Calculated properties

Cu2SnTe3 (space group Imm2) was studied in r2SCAN, harmonic, where its maximum phonon frequency (r2SCAN) equals 188 cm⁻¹, its r2SCAN frequency of the softest cell-doubling mode (imaginary shown as negative) equals 35 cm⁻¹, its edge wavenumber ratio ν_high/ν_low for the first gap in the r2SCAN lattice vibration spectrum (1 in the absence of a gap) equals 1, its one-dimensional root-mean-square displacement of tin at 0 K from r2SCAN equals 0.0406 angstrom, its tin phonon band centre ωav (r2SCAN) equals 122 cm⁻¹ and its r²SCAN average force constant of tin equals 128 N/m.